Calculations on Zn3(BO3)(PO4) in P-6 with r2SCAN yield a mean Bader basin volume (Zn) of 9.8 Å³, a mean Bader basin volume (B) of 1.7 Å³, a mean Bader basin volume (P) of 2.8 Å³ and a mean Bader basin volume (O) of 14.2 Å³.
Calculations on W₂CoLi₂O₈ in #2 with r2SCAN+U yield a mean Bader basin volume (Li) of 2.9 Å³, a mean Bader basin volume (Co) of 9.1 Å³, a mean Bader basin volume (W) of 8.9 Å³ and a mean Bader basin volume (O) of 12.9 Å³.
Calculations on CrAgSe₂ in #164 with r2SCAN yield a mean Bader basin volume (Ag) of 19.0 Å³, a mean Bader basin volume (Cr) of 10.7 Å³ and a mean Bader basin volume (Se) of 24.8 Å³.
With r2SCAN, we obtain for VU₃Sb₅ in #193 a mean Bader basin volume (U) of 22.7 Å³, a mean Bader basin volume (V) of 12.9 Å³ and a mean Bader basin volume (Sb) of 29.7 Å³.
Calculations on CrPd4Ag in Pmmm with r2SCAN yield a mean Bader basin volume (Cr) of 11.1 Å³, a mean Bader basin volume (Pd) of 16.2 Å³ and a mean Bader basin volume (Ag) of 15.2 Å³.
With r2SCAN+rVV10, we obtain for BiMnIn2S6 in P21/m a mean Bader basin volume (Bi) of 22.8 Å³, a mean Bader basin volume (Mn) of 12.1 Å³, a mean Bader basin volume (In) of 15.1 Å³ and a mean Bader basin volume (S) of 28.1 Å³.
Calculations on Co₄TeO₈ in #2 with r2SCAN+U yield a mean Bader basin volume (Co) of 8.8 Å³, a mean Bader basin volume (Te) of 8.6 Å³ and a mean Bader basin volume (O) of 13.3 Å³.
With r2SCAN+U, we obtain for RuPdMnO₆ in #15 a mean Bader basin volume (Mn) of 8.1 Å³, a mean Bader basin volume (Pd) of 10.6 Å³, a mean Bader basin volume (Ru) of 9.7 Å³ and a mean Bader basin volume (O) of 11.0 Å³.
Calculations on LiCeEuSe3 in Cmcm with r2SCAN+rVV10 yield a mean Bader basin volume (Li) of 3.4 Å³, a mean Bader basin volume (Ce) of 21.0 Å³, a mean Bader basin volume (Eu) of 21.6 Å³ and a mean Bader basin volume (Se) of 36.2 Å³.
Calculations on Eu₂Cs₃Cl₉ in #164 with r2SCAN+rVV10 yield a mean Bader basin volume (Cs) of 38.8 Å³, a mean Bader basin volume (Eu) of 16.6 Å³ and a mean Bader basin volume (Cl) of 33.8 Å³.
With r2SCAN+U, we obtain for FeMnBaF₇ in #14 a mean Bader basin volume (Ba) of 23.7 Å³, a mean Bader basin volume (Mn) of 9.8 Å³, a mean Bader basin volume (Fe) of 7.2 Å³ and a mean Bader basin volume (F) of 13.9 Å³.
With r2SCAN+rVV10, we obtain for Mg₃[BPO₄(OH)₃]₂·6H₂O in #2 a mean Bader basin volume (Mg) of 4.6 Å³, a mean Bader basin volume (H) of 1.7 Å³, a mean Bader basin volume (B) of 1.1 Å³, a mean Bader basin volume (P) of 2.8 Å³ and a mean Bader basin volume (O) of 15.4 Å³.
Calculations on Y3FeAlS7 in P63 with r2SCAN yield a mean Bader basin volume (Y) of 14.5 Å³, a mean Bader basin volume (Fe) of 10.6 Å³, a mean Bader basin volume (Al) of 4.9 Å³ and a mean Bader basin volume (S) of 26.7 Å³.
With r2SCAN, we obtain for BiSm₂O₂ in #139 a mean Bader basin volume (Sm) of 17.6 Å³, a mean Bader basin volume (Bi) of 45.5 Å³ and a mean Bader basin volume (O) of 13.3 Å³.
Calculations on Al₂TiMg in #123 with r2SCAN yield a mean Bader basin volume (Mg) of 5.7 Å³, a mean Bader basin volume (Ti) of 14.5 Å³ and a mean Bader basin volume (Al) of 23.5 Å³.
With r2SCAN, we obtain for ZnCu₂Y₆ in #71 a mean Bader basin volume (Y) of 22.7 Å³, a mean Bader basin volume (Cu) of 28.4 Å³ and a mean Bader basin volume (Zn) of 38.5 Å³.
Calculations on TlSbO3 in P6322 with r2SCAN+rVV10 yield a mean Bader basin volume (Tl) of 30.2 Å³, a mean Bader basin volume (Sb) of 9.2 Å³ and a mean Bader basin volume (O) of 15.0 Å³.
Calculations on GaZn₂Rh₄Zr in #123 with r2SCAN yield a mean Bader basin volume (Zr) of 11.9 Å³, a mean Bader basin volume (Rh) of 17.2 Å³, a mean Bader basin volume (Zn) of 11.2 Å³ and a mean Bader basin volume (Ga) of 11.3 Å³.
Calculations on NiAs-type CrSb with r2SCAN yield a mean Bader basin volume (Cr) of 13.0 Å³ and a mean Bader basin volume (Sb) of 28.8 Å³.
Calculations on C₂₀H₂₃N₃O₆S₂ in #1 with r2SCAN+rVV10 yield a mean Bader basin volume (C) of 10.6 Å³, a mean Bader basin volume (H) of 5.6 Å³, a mean Bader basin volume (O) of 17.4 Å³, a mean Bader basin volume (N) of 10.0 Å³ and a mean Bader basin volume (S) of 16.4 Å³.
With r2SCAN, we obtain for PdCa₆Sr₂ in #225 a mean Bader basin volume (Sr) of 36.1 Å³, a mean Bader basin volume (Ca) of 39.8 Å³ and a mean Bader basin volume (Pd) of 66.5 Å³.
With r2SCAN+rVV10, we obtain for KAcPo2 in R-3m a mean Bader basin volume (K) of 23.3 Å³, a mean Bader basin volume (Ac) of 28.8 Å³ and a mean Bader basin volume (Po) of 60.2 Å³.
With r2SCAN, we obtain for In₂Pt₂Pd₃ in #12 a mean Bader basin volume (Pd) of 16.1 Å³, a mean Bader basin volume (Pt) of 18.8 Å³ and a mean Bader basin volume (In) of 14.3 Å³.
Calculations on La3AuN in Ima2 with r2SCAN+rVV10 yield a mean Bader basin volume (La) of 24.1 Å³, a mean Bader basin volume (Au) of 39.2 Å³ and a mean Bader basin volume (N) of 15.4 Å³.
With r2SCAN+rVV10, we obtain for C₁₄H₁₂F₂N₄S₂ in #2 a mean Bader basin volume (C) of 9.0 Å³, a mean Bader basin volume (H) of 6.2 Å³, a mean Bader basin volume (N) of 14.7 Å³, a mean Bader basin volume (S) of 25.0 Å³ and a mean Bader basin volume (F) of 15.1 Å³.
Calculations on Mg6RhGa12 in R-3 with r2SCAN yield a mean Bader basin volume (Mg) of 6.5 Å³, a mean Bader basin volume (Rh) of 24.1 Å³ and a mean Bader basin volume (Ga) of 23.2 Å³.
With r2SCAN+rVV10, we obtain for Sc₅AgTe₈ in #216 a mean Bader basin volume (Ag) of 25.0 Å³, a mean Bader basin volume (Sc) of 12.4 Å³ and a mean Bader basin volume (Te) of 44.1 Å³.
With r2SCAN, we obtain for CuEuAs in #194 a mean Bader basin volume (Eu) of 19.8 Å³, a mean Bader basin volume (Cu) of 16.8 Å³ and a mean Bader basin volume (As) of 26.5 Å³.
Calculations on PbNa₆Br₈ in #225 with r2SCAN+rVV10 yield a mean Bader basin volume (Na) of 9.6 Å³, a mean Bader basin volume (Pb) of 24.4 Å³ and a mean Bader basin volume (Br) of 41.7 Å³.
Calculations on Au₈Pt₄Y in #139 with r2SCAN yield a mean Bader basin volume (Y) of 15.3 Å³, a mean Bader basin volume (Pt) of 17.2 Å³ and a mean Bader basin volume (Au) of 19.4 Å³.
Calculations on Mg₄Y₃Sr in #123 with r2SCAN yield a mean Bader basin volume (Sr) of 22.4 Å³, a mean Bader basin volume (Y) of 25.9 Å³ and a mean Bader basin volume (Mg) of 34.2 Å³.
With r2SCAN+rVV10, we obtain for USc₃Tl₃Se₈ in #166 a mean Bader basin volume (Tl) of 30.6 Å³, a mean Bader basin volume (Sc) of 10.9 Å³, a mean Bader basin volume (U) of 20.4 Å³ and a mean Bader basin volume (Se) of 33.4 Å³.